## YInAlN3 in I4mm, at 7.5 GPa
PBE results
calculated bandgap energy: 1.02 eV

## Li₅SeBr₃ in #156
PBE results
net magnetic moment μ: 0.00 μB/atom

## antimony selenoiodide (SbSeI) in #12
r²SCAN+rVV10 results
decomposition energy ΔEd (compound minus competing phases): 26 meV per atom

## AgBiPCl in #160
r²SCAN+D3(BJ) results
hole eff. mass (directional harmonic avg.): 0.520 mₑ

## cubic cesium silver antimony chloride, at a pressure of 4 GPa
LDA results
calculated bandgap energy: 0.93 eV

## Bi₃Sb in #26
r²SCAN results
net magnetic moment μ: 0.00 μB/atom

## TaW₂ in #139
PBEsol results
θD from the mean sound velocity: 344.8 K

## Nb₂MoCN₂(112̄0) surface in #187, 7.4 Å thick film
PBE results
calculated bandgap energy: 0.00 eV